Calculated properties

YNiC2 (Amm2) / r2SCAN meta-GGA / longitudinal velocity of sound 7.21 km s⁻¹
V₂B₃ (010)/TaB₂ (101̄1) / r²SCAN+rVV10 / work of interfacial separation 4.31 J m-2 / minimum interfacial distance 2.20 Å / V_CPD -0.32 eV
NaInGa₄Se₈ (P4̄2m) / PBEsol0 / calculated bandgap energy 2.1 eV
Pb₇V₄O₈F₁₈ (P2₁/c) / r2SCAN meta-GGA / energy separation ΔE to the next valence band 0.00 eV
Y2AsSe (P4/mmm) / r2SCAN meta-GGA / real dielectric function ε1(633 nm) 3.5 / imaginary part of the relative permittivity at 633 nm 2.5
RbNaMgBr₂Cl₂ (Pmc2₁) / r2SCAN meta-GGA / ΔHf -2.0 eV/atom
WMo₃Te₄Se₄ (P3m1) / r²SCAN+rVV10 and r²SCAN (remark: signs depend on the cell's orientation) / piezoelectric strain coefficient d15 -0.1 pC/N / piezoelectric strain coefficient d22 0.3 pC/N / piezoelectric strain coefficient d31 0.0 pC/N / piezoelectric strain coefficient d33 -0.2 pC/N
NbFe4Ru (F-43m) / r2SCAN meta-GGA / real dielectric function ε1(633 nm) 6.5 / imaginary part of the relative permittivity at 633 nm 33
RhSn₂ (I4/mcm) / vdW-DF-cx (remark: without LO-TO splitting) / ω_max(Γ) 226 cm⁻¹
Fe₇Ge₄ (P6̄m2) / r2SCAN meta-GGA / closest Fe–Ge contact distance 2.36 Å / shortest Fe–Fe distance 2.48 Å
Ca₄C₃S (P1) / r2SCAN meta-GGA / λ_dip (reflectance) 610 nm / reflectivity at the bottom of the spectral dip 22 %
InGaAs₂ (Cm), biaxial ε∥ = +0.75%, (001) plane / HISS / calculated Eg (direct) 1.050 eV / E_strained − E_unstrained 1.138 meV atom⁻¹ / average in-plane normal stress (+ tensile, − compressive) 0.959 GPa; vs observed: Ga0.5In0.5As (alloy, F-43m): band gap 0.72 eV (polycrystal, 300 K, direct, n = 5e16 to 2.5e18 cm-3, photoconductivity)